Simulation summary

Task: estimate the DFT (r2SCAN) result for ScRh6Si4 (P-6m2).
Answer: absorption of a small sphere in water (400 to 700 nm) 14 μm²/μm³ and absorption of a small sphere in water (700 to 1350 nm) 4.3 μm²/μm³

Task: estimate the DFT (r2SCAN) result for Al9Pt3Y (R32).
Answer: absorption of a small sphere in water (400 to 700 nm) 9.4 μm²/μm³ and absorption of a small sphere in water (700 to 1350 nm) 4.6 μm²/μm³